Calculated properties

La4AsS3 in I4/mmm by r²SCAN+rVV10 => nearest neighbours (La–S) 2.95 Å, nearest neighbours (La–As) 2.98 Å